Simulation summary

Calculations on orthorhombic SnPt6La2Si in Pmmn, No. 59 with r²SCAN yield an occupation n_5s per Sn atom of 1.4, a band center ε_5s − EF of occupied Sn states of -8.26 eV, an occupation n_5p per Sn atom of 2.8, a band center ε_5p − EF of occupied Sn states of -3.56 eV, an occupation n_3p per Si atom of 2.8 and a band center ε_3p − EF of occupied Si states of -4.43 eV.
Calculations on Ac2AuIrO8 in P-1 with r2SCAN shifted to the HSE06 gap yield a computed absorption onset relative to the band gap of 0.09 eV, a photon energy at which the direct absorption coefficient reaches 10 μm⁻¹ of 1.18 eV, a direct absorption coefficient at 589 nm of 25 per μm and a theoretical maximum power conversion efficiency of a 0.5 μm thick solar cell from direct absorption of 29.8 %.
Calculations on Y vacancy in SrYAuSe3 in Pnma (in the growth that favours it most) with r2SCAN+rVV10 with HSE06 band edges yield a ΔEf(q = -3) with the Fermi energy at the VBM of 2.90 eV.
Calculations on orthorhombic Zn5Au6Sc in Cmmm, No. 65 with r²SCAN yield a D(EF) with spin-orbit interaction of 0.30 per eV per atom.
With HSE, we obtain for a neutral interstitial hydrogen atom in trigonal VMnCsCl6 in P312, No. 149 (cell size N_atoms = 27) a mean density of states in a window of roughly ±0.4 eV centred on EF of 0.071 states/eV per atom, a spin polarisation near the Fermi level of 100 %, a net spin magnetic moment per cell of 22 μB and a largest single-site spin moment (m_max) of 4.598 μB.
Calculations on orthorhombic Mg4Si2O7(OH)2·H2O in Imm2, No. 44 with r2SCAN+rVV10 yield an E_form of -2.5 eV per atom.
With r²SCAN, we obtain for tetragonal CuAlS2 (copper aluminum sulfide) in P-4m2, No. 115 an effective mass of electrons of 0.27 m₀. As measured, CuAlS2 (I-42d) has an electron mass of 0.12 m_e (single crystal, exciton reflectivity analysis).
With rVV10, we obtain for monoclinic ReMoTiS6 in Cm, No. 8 (at 1.5 GPa) a frequency of the lowest Γ-point optical mode (negative values denote imaginary frequencies) of 110.6 cm^-1.
Calculations on tetragonal ordered Ta0.8Nb0.2Ru in P4/mmm, No. 123 with r²SCAN yield an average partial charge on tantalum by Bader partitioning of 1.23 e, an average partial charge on niobium by Bader partitioning of 1.01 e and an average partial charge on ruthenium by Bader partitioning of -1.19 e.
Calculations on rhombohedral YGd3O6(14-50) surface in R-3, No. 148 with r²SCAN yield a surface energy γ of 1.4 J m⁻².
Calculations on orthorhombic InZn2Ca6 in Immm, No. 71 with r²SCAN yield a magnetization M of 0.0 μB per atom.
Calculations on monoclinic TiGa2F6 in C2/m, No. 12 with r2SCAN+U+rVV10 yield a mh* (19° from a) of 0.76 m₀, a hole mass 19° off the ab-plane normal of 2.3 m₀ and a hole effective mass along the b axis of 13 m₀.
With r2SCAN+rVV10, we obtain for triclinic C22H30CuN4O14S2 in P-1, No. 2 a S quadrupolar coupling magnitude of 1.52 MHz and a frequency of the uppermost S NQR line of 0.816 MHz.
Calculations on rhombohedral Sc3MnNa4Te8 in R-3m, No. 166 with r2SCAN+rVV10 yield a magnetization M of 0.3 μB per atom.
With r²SCAN, we obtain for monoclinic UScLi2S4 in P2/m, No. 10 an average volume per atom of 20 A^3/atom.
With r²SCAN, we obtain for Ca4Cu3Zn in Pmm2 a TCR at 300 K of 0.35 % per K, a volume resistivity at 77 K of 3.2 μΩ·cm, a 8 nm wire resistivity at 300 K along the best of three axes of 19 μΩ·cm, a current-weighted carrier mean free path ℓ (300 K) of 9.9 nm, a τ_Drude (300 K) of 15 fs and an electronic part of the thermal conductivity at 300 K derived from the electrical resistivity via the W–F law of 43 W/(m K).
Calculations on cubic Al3FeLa in Pm-3m, No. 221 with HSE yield a mean density of states in a window of roughly ±0.4 eV centred on EF of 0.239 states/eV per atom.
Calculations on monoclinic InAu2Ag4 in C2/m, No. 12 with r²SCAN yield a shortest Au–In bond length of 2.69 Å and a closest Ag–Ag contact distance of 2.74 Å.
Calculations on Li on Sr's site in Sr2CaP2 in Ibam (in the growth that favours it most) with r2SCAN+rVV10 with HSE06 band edges yield a defect formation energy E^f for a mid-gap Fermi level of 1.54 eV.
With r²SCAN, we obtain for Si→Ga substitution at the CoSi2/Si(111) interface (type A) (at a coverage of 1.95 × 10¹⁴ atoms cm⁻²) (remark: an idealized interface; this method failed its lab check) an electron Schottky barrier height shift, doped minus undoped of 0.14 eV.
Calculations on MgSiTeO6 in P-31c with HSE yield a computed VBM–CBM gap of 5.2 eV.
Calculations on orthorhombic Zn2SrO3 in Cmmm, No. 65 with GGA-PBEsol yield an average volume per atom of 14 A^3/atom.
With GGA-PBEsol, we obtain for the (010) surface of CuHgInTe3 in Cm (4.4 Å film) a surface electron affinity χ of 3.7 eV.
Calculations on orthorhombic Nd4As3Te in Cmmm, No. 65 with r²SCAN yield an intraband plasma energy at the r2SCAN level of 3.59 eV, an electrical resistivity of a square nanowire 8 nm wide at 300 K (r2SCAN) of 46.1 μΩ·cm, a Ziman resistivity ρe-ph at T = 77 K of 4.05 μΩ·cm, a Drude relaxation time at 300 K (r2SCAN) of 15.9 fs, a phonon-limited temperature coefficient of resistivity α (r2SCAN, 300 K) of 0.355 % per K and a ρ_max/ρ_min over crystal directions in r2SCAN of 1.12.